(011)-oriented post-perovskite calcium stannate surface, top layer O, then O and O
functional: DFT-r2SCAN
calculated gap at face: 1.22 eV

(10-1)-oriented Au2 La1 O16 S4 surface [C2/m], top layer 2 O, then 2 O, 2 O and 2 S
functional: DFT-r2SCAN
calculated gap at face: 0.53 eV

KIrF6 (potassium hexafluoroiridate(V)) [R-3], (01-12) surface, top layer F, then F
functional: DFT-r2SCAN
calculated gap at face: 0.16 eV

(011)-oriented Cr1 Mo1 O7 V1 surface [P-1], top layer O, then O, V and O
functional: r²SCAN+U
calculated gap at face: 2.03 eV

(001)-oriented Hg1 Rb1 Sb1 Se3 surface [P2_1/c], top layer Hg, then Se
functional: r²SCAN+rVV10
calculated gap at face: 1.31 eV

MnSn(BO3)2 [R-3], (0001) surface, ending in half a plane of Mn over BO3
functional: r²SCAN+U
calculated gap at face: 2.54 eV

HfS2 (hafnium disulfide) [P2_1/m], (100) surface, top layer 2 S, then Hf
functional: DFT-r2SCAN
calculated gap at face: 1.46 eV

La2O2(SO4) (lanthanum oxysulfate) [C2/c], (310) surface, top layer O, then 4 O
functional: DFT-r2SCAN
calculated gap at face: 4.85 eV

(001)-oriented Ge1 O5 Sc2 surface [C2/c], top layer a half layer of Sc, then O, O, 2 O, Sc, GeO, GeO, Sc, 2 O, O, O and 2 Sc
functional: DFT-r2SCAN
calculated gap at face: 4.06 eV

(110)-oriented Co2 Mn3 O8 surface [Pmn2_1], top layer O, then Mn (out of MnO), O (out of MnO2), MnO (out of MnO2), O (out of MnO), O and MnO
functional: r²SCAN+U
calculated gap at face: 0.97 eV

(111)-oriented thortveitite-type nickel pyroarsenate surface, top layer O, then O and Ni
functional: r²SCAN+U
calculated gap at face: 3.16 eV

(011)-oriented Cs2 Mn3 Te4 surface [Ibam], top layer Mn, then Te
functional: r²SCAN+rVV10
calculated gap at face: 1.26 eV

RbCrO3Cl (rubidium chlorochromate) [P2_1/c], (001) surface, top layer O, then RbCrCl
functional: DFT-r2SCAN
calculated gap at face: 3.02 eV

corundum-type Mg4Ta2O9 [P-3c1], (10-11) surface, ending in O (out of 3 O) over Mg (out of Mg2Ta), O (out of 3 O), 2 O (out of 3 O), MgTa (out of Mg2Ta), 2 O (out of 3 O) and Mg2Ta
functional: DFT-r2SCAN
calculated gap at face: 4.07 eV

(01-1)-oriented Fe4 Mn3 O24 V6 surface [P-1], top layer O, then a half layer of Mn2O2 and VO2
functional: r²SCAN+U
calculated gap at face: 1.44 eV

(001)-oriented Ni1 O3 V1 surface [P-1], top layer Ni, then 3 O
functional: r²SCAN+U
calculated gap at face: 1.17 eV